Computed values

Fe₂TiTe₃ (P2₁/m) / r2SCAN+rVV10 / average net Bader charge per Fe atom 0.30 e / average net Bader charge per Ti atom 1.36 e / average net Bader charge per Te atom -0.65 e
K3NaSi4 (P21/c) / DFT-r2SCAN / average net Bader charge per K atom 0.76 e / average net Bader charge per Na atom 0.80 e / average net Bader charge per Si atom -0.77 e
Ti6Ir2In (C2/m) / DFT-r2SCAN / average net Bader charge per Ti atom 0.85 e / average net Bader charge per Ir atom -2.04 e / average net Bader charge per In atom -1.04 e
BaAs2S4 (P1) / r2SCAN+rVV10 / average net Bader charge per Ba atom 1.53 e / average net Bader charge per As atom 0.80 e / average net Bader charge per S atom -0.78 e
CaMg₃Si₄O₁₂ (C2) / DFT-r2SCAN / average net Bader charge per Ca atom 1.62 e / average net Bader charge per Mg atom 1.77 e / average net Bader charge per Si atom 3.32 e / average net Bader charge per O atom -1.69 e
Ni8GaSi2 (C2/m) / DFT-r2SCAN / average net Bader charge per Ni atom -0.19 e / average net Bader charge per Ga atom 0.39 e / average net Bader charge per Si atom 0.58 e
HgBePO₄ (Pna2₁) / DFT-r2SCAN / average net Bader charge per Hg atom 0.69 e / average net Bader charge per Be atom 1.77 e / average net Bader charge per P atom 3.90 e / average net Bader charge per O atom -1.59 e
V₂SiO₅ (Fddd) / r2SCAN+U / average net Bader charge per V atom 1.99 e / average net Bader charge per Si atom 3.33 e / average net Bader charge per O atom -1.46 e
Ni₃Pt₇ (P1̄) / DFT-r2SCAN / average net Bader charge per Ni atom 0.49 e / average net Bader charge per Pt atom -0.21 e
Tl₄HgF₄ (I4/m) / r2SCAN+rVV10 / average net Bader charge per Tl atom 0.79 e / average net Bader charge per Hg atom 0.02 e / average net Bader charge per F atom -0.79 e
Ho₃Rh₉Sn₃Si₂ (P6̄2m) / DFT-r2SCAN / average net Bader charge per Ho atom 1.65 e / average net Bader charge per Rh atom -0.87 e / average net Bader charge per Sn atom 0.51 e / average net Bader charge per Si atom 0.68 e
HfRu₆Al₅ (Immm) / DFT-r2SCAN / average net Bader charge per Hf atom 1.62 e / average net Bader charge per Ru atom -1.90 e / average net Bader charge per Al atom 1.96 e
cubic cesium antimonide / r2SCAN+rVV10 / average net Bader charge per Cs atom 0.63 e / average net Bader charge per Sb atom -1.90 e
K₃Fe₂Cl₈ (P1̄) / r2SCAN+U+rVV10 / average net Bader charge per K atom 0.88 e / average net Bader charge per Fe atom 1.49 e / average net Bader charge per Cl atom -0.70 e
Tl₂CeF₆ (Immm) / DFT-r2SCAN / average net Bader charge per Tl atom 0.92 e / average net Bader charge per Ce atom 2.65 e / average net Bader charge per F atom -0.75 e
La₂Au₂Sb (P4/mbm) / r2SCAN+rVV10 / average net Bader charge per La atom 1.57 e / average net Bader charge per Au atom -1.19 e / average net Bader charge per Sb atom -0.77 e